Simulation summary

1. Ca2Na2NpO6 (space group #12): r2SCAN+U volume 15 Å³/atom